DFT results

1. CuAu-ordered copper indium telluride, n-type conduction: r2SCAN + SOC (remark: The undoped crystal's own electrons and holes change the coefficient by 10 μV/K or more up to 10¹⁹ per cm³ at 600 K and up to 10¹⁹ at 900 K, and the second set's often at heavier doping and lower temperature too. Those values hang on the gap, and on giving electrons and holes the same relaxation time. r2SCAN usually makes a gap too narrow. HSE06 gives these bands a gap of 0.63 eV) Seebeck coefficient at 900 K (doping 1e+18 per cm³) -125 μV/K, Seebeck coefficient at 900 K (doping 1e+19 per cm³) -179 μV/K, Seebeck coefficient at 900 K (doping 1e+20 per cm³) -136 μV/K
2. Rb2As2P (Fmmm): r2SCAN+rVV10 electrons per atom (filled shells, Rb 4p) 6.0, band centre from the valence band top (filled shells, Rb 4p) -11.99 eV, electrons per atom (filled shells, As 4s) 1.7, band centre from the valence band top (filled shells, As 4s) -10.83 eV, electrons per atom (filled shells, As 4p) 3.7, band centre from the valence band top (filled shells, As 4p) -2.98 eV
3. TaNb2Mn8Al (P3m1): r2SCAN states at the Fermi level 0.67 per eV per atom
4. Mg2NbO2F3 (P2/m): HSE06 calculated least direct gap 2.21 eV